First-principles data

* AgHfRh2 [P4/mmm]: SG4 electronic DOS in a window of about ±0.4 eV centered on the Fermi energy 0.850 states/eV per atom